DFT results

Formula & Functional & Shortest nearest-neighbor distance across the interface [Å] & Interface dipole potential step ΔV [eV] \\
\hline
film of P4_2/mnm TaO2(100) on Cm AlGa3N4(010) [wurtzite (11-20)] & r2SCAN+rVV10 & 1.78 & 1.96 \\